First-principles data

When cristobalite-type BPO4 (I-4) (+1% biaxial strain in the (110) plane) is calculated with r2SCAN (remark: doubtful), the distance from phosphorus to the closest atom in its first coordination shell is 1.528 angstrom and the maximum distance from P to its first-shell neighbors is 1.528 angstrom.